{"formula": "Ag2Ga2S3Se", "sg": "C2", "xc": "DFT-PBEsol", "cell volume V [Å³]": 347.5, "number of formula units Z": 2}
{"formula": "TiW2", "sg": "I4/mmm", "xc": "DFT (r2SCAN)", "cell volume V [Å³]": 95.54, "number of formula units Z": 2}
{"formula": "CdP4 (cadmium tetraphosphide)", "sg": "P21/c, monoclinic", "xc": "DFT-PBE", "cell volume V (Z = 2) [Å³]": 211.0, "volume per atom [Å³]": 21.10}
{"formula": "Tl2Hg3S4", "sg": "C2/c", "xc": "BLYP", "remark": "it relaxed far from the starting structure", "cell volume V (36 atoms) [Å³]": 1377}
{"formula": "O28Ta8TiZn7", "sg": "P1, triclinic", "xc": "DFT (r2SCAN)", "cell volume V [Å³]": 552.6, "number of formula units Z": 1}
{"formula": "HgPb7Te8", "sg": "Pmmm, orthorhombic", "xc": "GFN1-xTB (tight binding)", "cell volume V [Å³]": 476.4, "number of atoms in the cell": 16, "volume per atom [Å³]": 29.78}
{"formula": "BeIrMn3", "sg": "P4mm, tetragonal", "xc": "DFT (r2SCAN)", "cell volume V (Z = 1) [Å³]": 66.10}
{"formula": "C12H10N2Te2", "sg": "P1, triclinic", "xc": "r2SCAN+D3(BJ)", "cell volume V [Å³]": 304.0, "number of formula units Z": 1}